Compound, Space group, Case, Functional, Result
LiAl(SO4)2, #12, -, hybrid DFT (HSE06), calculated energy band gap 7.92 eV
NaHg2GaS4, #121, +0.75% biaxial strain in the (001) plane, DFT-PBEsol, reciprocal of the direction-averaged inverse hole effective mass 0.317 m_0; strain-induced change in total energy 0.315 meV per atom; average in-plane stress (σxx + σyy)/2 (tensile > 0) 0.271 GPa